Simulation summary

r2SCAN with spin–orbit coupling run on C24H32N2O4 in No. 2 finished: SOC-induced valence-band spin splitting = 0.00 meV, valence-band linear Rashba/Dresselhaus spin-splitting coefficient = 0.00 eV Å, spin splitting of the conduction band = 0.00 meV, spin-splitting parameter α of the conduction band = 0.00 eV Å
r2SCAN run on GaPuO4(OH)2 in No. 2 finished: average volume per atom = 10 Å3/atom
SOGGA run on Ag3PS4 in No. 31, C-for-P substitution (CP), 1-in-4 replacement (remark: doubtful: it includes the strain energy of another functional's geometry) finished: ΔE_sub = 2.8 eV
r2SCAN+SOC run on HoOH in F-43m, N substituting for O, 12.5% N (remark: doubtful) finished: total spin magnetic moment of the cell = 30.63 μ_B, largest local spin magnetic moment μ_spin = 3.812 μ_B, magnitude of the largest atomic orbital magnetic moment = 0.976 μ_B